Computed values

* Gd2Zn(SO4)2(TeO3)2 (P-1): r²SCAN vibrational entropy at 50 K 40 J/(mol K), vibrational entropy at 100 K 132 J/(mol K), vibrational entropy at 200 K 300 J/(mol K), vibrational entropy at 298 K 435 J/(mol K), vibrational entropy at 600 K 733 J/(mol K), vibrational entropy at 1000 K 981 J/(mol K)
* DyCuCd (P-62m): r²SCAN vibrational entropy at 50 K 20.4 J/(mol K), vibrational entropy at 100 K 55.2 J/(mol K), vibrational entropy at 200 K 101.7 J/(mol K), vibrational entropy at 298 K 130.5 J/(mol K), vibrational entropy at 600 K 182.1 J/(mol K), vibrational entropy at 1000 K 220.2 J/(mol K)